DFT-r2SCAN predicts that LaPtAu (#51) has a real part ε<sub>1</sub> of the complex permittivity for 633 nm light of -0.17 and an ε″(633 nm) of 14.
DFT-r2SCAN predicts that CaHf<sub>3</sub>Zr<sub>2</sub>N<sub>6</sub> (#12) has a magnitude of C<sub>Q</sub>(Zr) of 5.98 MHz and a Zr NQR frequency ν<sub>NQR</sub> (highest line) of 1.77 MHz.